Computed values

V2(OH)2BrCl in P3m1, no. 156 | r²SCAN+U+rVV10 | density of states effective mass for electrons 1.5 m0 | CB effective density of states at 300 K 4.7e+19 per cm³ | energy of the next same-spin conduction band above the lowest conduction band 0.25 eV | mh 24 m0 | hole density-of-states effective mass 16 m0 | 300 K effective density of valence-band states NV 1.5e+21 per cm³
Cu3Au4Al2 in C2/m, no. 12 | r2SCAN | average partial charge on copper by Bader partitioning 0.14 e | average partial charge on gold by Bader partitioning -1.03 e | average partial charge on aluminum by Bader partitioning 1.85 e
HgGeSe in P21/m, (11-1) surface | r²SCAN+rVV10 (remark: perhaps lowered by a distortion) | γ_surf 0.38 J/m^2
Ca2YPd3 in Cmmm, no. 65 | r2SCAN (remark: metallic, and in good metals electrons carry most of the heat) | Pugh's ratio B/G 2.39 | longitudinal sound velocity 4.04 km/s | speed of sound (transverse waves) 2.09 km/s | Debye-averaged speed of sound 2.34 km/s | characteristic Debye temperature Θ 250 K | theoretical minimum κL 0.59 W/(m·K)